Formula & Symmetry & Theory & Result \\
\hline
Co3In2O8 & C2/m & r2SCAN+U & conventional cell volume (26 atoms) 270.9 Å³ \\
K3PtO2 & P42/mnm & MACE-MPA-0 (machine-learned potential) & unit cell volume (12 atoms) 274.5 Å³; volume per atom 22.87 Å³ \\
Pb5Zr4TiO15 & Cm & r²SCAN & unit cell volume 719.0 Å³; number of atoms in the cell 50 \\
ordered Sc0.5In0.25Ga0.25N & P2/m, #10 & LDA & unit cell volume (8 atoms) 87.11 Å³; volume per atom 10.89 Å³ \\
double perovskite MgBa2TeO6 & - & r²SCAN & volume of the unit cell 538.9 Å³; number of formula units Z 4 \\
SnGeSi4 & P-1, #2 & GFN1-xTB (tight binding) & volume of the unit cell 284.5 Å³; number of formula units Z 2 \\
Ti3Fe4Ga & P4/mmm, #123 & SCAN & cell volume 99.11 Å³; number of formula units Z 1 \\
Sc2GaSn3 & I41/amd & r²SCAN & unit cell volume 530.2 Å³; number of atoms in the cell 24; volume per atom 22.09 Å³ \\
ordered InP0.5As0.5 & R3m, #160 & WC & unit-cell volume (hexagonal axes, 12 atoms) 327.9 Å³ \\
MnFe2Co3 & C2/m & r²SCAN & conventional cell volume (Z = 2) 138.9 Å³; volume per atom 11.57 Å³ \\
SnSiO4 & P-421m & PBEsol & unit cell volume 118.9 Å³; number of atoms in the cell 12 \\
ordered Ga0.5Al0.5P & P-4m2, #115 & PBE & unit cell volume 83.57 Å³; number of atoms in the cell 4; volume per atom 20.89 Å³ \\